Calculated properties

Calculations on Li on Ca's site in CaAl2O4 (space group P21/c) (site 4e at 0.47 0.24 0.15, in the growth that favours it most) with r2SCAN with HSE06 band edges yield a defect formation energy at mid-gap of 1.01 eV. Calculations on Ni on Cu's site in CuInSiS4 (space group I-4) (in the growth that favours it most) with r2SCAN with HSE06 band edges yield a defect formation energy at mid-gap of 0.49 eV.